{"formula": "L12 PtFe3", "xc": "WC", "total magnetic moment per formula unit [μB]": 8.45}
{"formula": "LiVO3", "sg": "P2_1/c, no. 14", "xc": "r2SCAN meta-GGA", "total magnetic moment per formula unit [μB]": 0.00}